Computed values

According to r2SCAN meta-GGA, CaIrPd (space group Imma) has an absorption of a small sphere in water (400 to 700 nm) of 17 μm²/μm³ and an absorption of a small sphere in water (700 to 1350 nm) of 3.8 μm²/μm³.
According to r2SCAN's bands fitted to HSE06's (with spin-orbit coupling), P₂S₃Se₃Sn (space group R3) has a band gap of the bands used, in HSE06 with spin-orbit coupling of 1.51 eV.
According to DFT (PBEsol), Ge₃Ir₃Ni₂ (space group Pbam) has a net magnetic moment of 0.00 μB per atom.
According to r2SCAN shifted to the HSE06 gap, NH6PO4 (space group I-42d) has a refractive index at 589 nm (across c) of 1.55 and a refractive index at 589 nm (along c) of 1.48. Experimentally, it has a refractive index of 1.52 (single crystal, at 694 nm, in the basal plane, 293 K) and a refractive index of 1.48 (along c, wavelength within 546-633 nm).
At the r2SCAN+rVV10 level, ZrNF (zirconium nitride fluoride) (space group P2₁/c) shows a bulk modulus of 169 GPa.
According to r2SCAN meta-GGA, ordered Cd₀.₅Zn₀.₅O (space group Pmn2₁) has a mean on site force constant (Cd) of 152 N/m, a mean on site force constant (Zn) of 163 N/m and a mean on site force constant (O) of 176 N/m.
At the r2SCAN+rVV10 level, C₃₀H₄₄S₄ (space group P1̄) shows a mean Bader basin volume (C) of 8.9 Å³, a mean Bader basin volume (H) of 6.8 Å³ and a mean Bader basin volume (S) of 25.3 Å³.
At the r2SCAN+rVV10 level, Fm-3m Au(111) on Pnma TiSi(110) shows a work of separation of 2.61 J/m², a shortest distance across of 2.43 Å and a contact potential of 1.12 eV.
According to r2SCAN meta-GGA, V3Si on Si(111) has an interface energy of 0.81 J/m².
According to r2SCAN+rVV10, K6AuI5 (space group C2/m) has a formation energy of -1.43 eV per atom.
According to r2SCAN meta-GGA, LaYPd (space group P21/c) has a colour CIELAB (L*) of 80, a colour CIELAB (a*) of 3, a colour CIELAB (b*) of 7 and a colour CIELAB (C*) of 8.
At the r2SCAN+U level, Ag₂Ca₄O₇ (space group P2₁/c) (temperature: 600, carriers: holes, doping: 19) shows a ratio of the best axis's peak power factor with holes at 600 K by AMSET to the worst axis's at that doping of 12.1, a peak figure of merit with holes at 600 K for an assumed lattice of 0.16, a holes' deformation potential of 1.9 eV, an electronic permittivity, as AMSET was given it of 6.7 and a static permittivity, as AMSET was given it of 17.5.
At the r2SCAN+U level, perovskite rubidium manganese fluoride (space group Pm3̄m) (remark: in its own antiferromagnetic order) shows a net magnetic moment of 0.00 μB per atom.
According to r2SCAN+rVV10, H₄K₂O₆Te (space group C2/c) has an electron mass (at 6° from the normal to the ab plane) of 0.54 m_e, an electron mass (at 6° from a) of 0.61 m_e and an electron mass (along b) of 0.63 m_e.
At the r2SCAN with spin–orbit coupling level, free carriers (electrons) in AgBiCa (space group P6₃/mmc) (remark: The undoped crystal's own electrons and holes change the coefficient by 10 μV/K or more up to 10²⁰ per cm³ at 300 K, up to 10²¹ at 600 K and up to 10²¹ at 900 K, and the second set's often at heavier doping and lower temperature too. Those values hang on the overlap, and on giving electrons and holes the same relaxation time. r2SCAN can close a real gap. HSE06 gives these bands no gap) shows a Seebeck coefficient at 600 K (doping 1e+18 per cm³) of -60 μV/K, a Seebeck coefficient at 600 K (doping 1e+19 per cm³) of -61 μV/K, a Seebeck coefficient at 600 K (doping 1e+20 per cm³) of -65 μV/K and a Seebeck coefficient at 600 K (doping 1e+21 per cm³) of -58 μV/K.
At the r2SCAN meta-GGA level, Er₃Si₅ deposited on AlAs (001) shows an interface energy of 0.117 J/m².
According to r2SCAN meta-GGA, BaSrCaWO6 (space group Cm) has a mean Bader charge (Ba) of 1.59 e, a mean Bader charge (Sr) of 1.65 e, a mean Bader charge (Ca) of 1.57 e, a mean Bader charge (W) of 3.14 e and a mean Bader charge (O) of -1.32 e.
At the TASK level, Cu₂O₅S₂Sc₂Sr₃ (space group I4/mmm) shows a calculated excess of the least direct gap over the band gap in TASK of 0.00 eV.
At the r2SCAN+rVV10 level, C₁₂H₁₆N₂O₁₂ (space group P1̄) shows a bulk over shear modulus of 2.09, a longitudinal sound speed of 4.56 km/s, a transverse sound speed of 2.46 km/s, a mean sound speed of 2.75 km/s, a Debye temperature of 400 K and a minimum lattice thermal conductivity of 1.3 W/(m K).
At the r2SCAN+rVV10 with HSE06 band edges level, tetragonal YSi₂ (001) on a BiInO₃ (100) substrate (remark: this method failed a lab check: a barrier's change between two metals on one substrate) shows a hole barrier of 2.40 eV.
At the r2SCAN meta-GGA level, Au₄ScSi₂ (space group Cmmm) shows a shear modulus of 21.6 GPa, a Young's modulus of 61.3 GPa, a Poisson ratio of 0.42, a density of 12 g/cm³, a hydrostatic bulk modulus of 123 GPa and a universal anisotropy index of 1.6.
At the r2SCAN meta-GGA level, GaInLi₂Se₄ (space group I4̄) shows a volume of 24.8 Å³ per atom.
According to DFT (PBEsol), BeCu₂Se₄Si (space group I4̄2m) has a calculated band gap of 0.60 eV.
According to r2SCAN+rVV10, cubic PbTiO₃ (100) with a BaO (100) overlayer, coincidence cell 2 has a work of separation of 1.18 J/m², a shortest distance across of 1.82 Å and an interface dipole of -2.40 eV.
According to r2SCAN with spin–orbit coupling, C₁₂H₁₂I₃N₂Sb (space group P1̄) has a valence spin splitting of 0.00 meV, a valence spin splitting coefficient α of 0.00 eV Å, a conduction spin splitting of 0.00 meV and a conduction spin splitting coefficient α of 0.00 eV Å.
At the r2SCAN+rVV10 level, C₆H₅AgN₂S (space group P2₁2₁2₁) shows a field gradient Vzz (Ag) of 7.10 ×10²¹ V/m², a field gradient's asymmetry (Ag) of 0.22, a field gradient Vzz (S) of 20.8 ×10²¹ V/m², a field gradient's asymmetry (S) of 0.10, a quadrupole coupling size (S) of 35.0 MHz and a highest NQR line (S) of 17.5 MHz.
According to DFT (PBEsol), BaO₆SrTeZn (space group Cm) has a volume of 13.0 Å³ per atom.
At the r2SCAN+U, scaled to measurement level, Mg2OS (space group Pmmn) shows an energy of Mn²⁺'s emission from r2SCAN+U of 1.82 eV.
At the r2SCAN shifted to the HSE06 gap level, As₂S₅Sr₂ (space group Pca2₁) shows a refractive index at 589 nm (along a) of 3.19, a refractive index at 589 nm (along b) of 2.94 and a refractive index at 589 nm (along c) of 2.87.
According to mBEEF, a neutral molybdenum vacancy (VMo) in MoBr₄ (molybdenum tetrabromide) (space group C2/m) (30-atom cell) (remark: doubtful: the cell, or its vacuum, may be too small for this result) has a net spin moment of the cell of 4 μB and a largest spin moment on one atom of 1.026 μB.
According to r2SCAN meta-GGA, Mn₁₂Th (space group I4̄m2) has an elastic constant (C11) of 177 GPa, an elastic constant (C12) of -0.1 GPa, an elastic constant (C13) of 32.5 GPa, an elastic constant (C33) of 125 GPa, an elastic constant (C44) of 58.6 GPa and an elastic constant (C66) of 38.0 GPa.
According to r2SCAN, with faces that a learned potential relaxed and DFT didn't, Al₅La₃O₁₂ (space group Ia3̄d) has a formation energy of a 5 nm particle, from slabs that a learned potential relaxed and DFT didn't of -3.325 eV per atom.